PBEsol+DMFT predicts that Ag1 Co3 Pd2 Sb6 (R-3) has a Sommerfeld constant of 26.51 mJ/(mol K²).